Computed values

Within GGA-PBEsol, Fe<sub>5</sub>Co<sub>4</sub>Pd (P4/m) is found to have a cell volume of 114.4 Å³, a number of atoms in the cell of 10 and a volume per atom of 11.44 Å³. MgBe<sub>2</sub>Te<sub>2</sub>Se (P3m1) was studied in r2SCAN+rVV10, where its unit-cell volume equals 142.3 Å³ and its number of atoms in the cell equals 6. BiCoS (P2<sub>1</sub>3) was studied in r2SCAN+rVV10, where its volume of the unit cell (Z = 4) equals 208.9 Å³ and its volume per atom equals 17.41 Å³. Ru2CoCuAl2 (P2/m) was studied in SevenNet-l3i5 (machine-learned potential), where its volume of the conventional unit cell (6 atoms) equals 77.14 Å³. Within r²SCAN, KNa<sub>3</sub>Pb<sub>4</sub>O<sub>6</sub> (R3) is found to have a unit cell volume (hexagonal axes, 42 atoms) of 837.5 Å³. Within GGA-PBEsol, HfZrPd<sub>2</sub>Al<sub>2</sub> (P-62m) is found to have a unit cell volume of 310.2 Å³ and a number of formula units Z of 3. Within mBEEF, Cu<sub>3</sub>AsS<sub>4</sub> (P-43m) is found to have a unit cell volume of 147.4 Å³, a number of formula units Z of 1 and a volume per atom of 18.43 Å³. LuCu3P2 (P-3m1) was studied in PET-OMat-S (machine-learned potential), where its unit cell volume equals 87.61 Å³, its number of atoms in the cell equals 6 and its volume per atom equals 14.60 Å³.